DFT results

V3W5 (Im-3m) / r2SCAN meta-GGA / modulus of rigidity 100 GPa / Young's modulus of elasticity 268 GPa / Poisson's ratio 0.34 / density 15 g/cm³ / bulk modulus under hydrostatic loading 277 GPa / universal elastic anisotropy index 0.24
LiZn(CO$_{3}$)(OH) (Pmn2$_{1}$), interstitial Zn, at the defect's most favorable μ limit / r²SCAN with HSE06 band edges (remark: further charges may be stable) / defect formation energy of the 0 charge state for E$_{F}$ at the valence band edge 4.36 eV / defect formation energy of the -1 charge state for E$_{F}$ at the valence band edge 9.50 eV / defect formation energy of the -2 charge state for E$_{F}$ at the valence band edge 14.59 eV
BaSr$_{2}$CaTe$_{4}$ (P2/m) / r²SCAN and r²SCAN+rVV10 / electronic dielectric constant 5.54 / ε$_{0}$ − ε$_{∞}$ 5.90 / refractive index (RI) 2.35 / birefringence Δn 0.006 / sub-gap reflectivity R 0.163 / clamped-ion polarisability 43.0 Å³ per formula unit
TiB (Pnma) / r2SCAN meta-GGA / mean Bader charge on titanium atoms 1.35 e / mean Bader charge on boron atoms -1.35 e